DFT results

With DFT-r2SCAN, we obtain for SrCrThN4 (P21/m) a number of 3d electrons per chromium atom in filled states of 4.2, a mean energy of the filled chromium 3d states measured from the valence band edge of -3.27 eV, a number of 6d electrons per thorium atom in filled states of 1.6, a mean energy of the filled thorium 6d states measured from the valence band edge of -2.66 eV, a number of 5f electrons per thorium atom in filled states of 0.6 and a mean energy of the filled thorium 5f states measured from the valence band edge of -1.46 eV.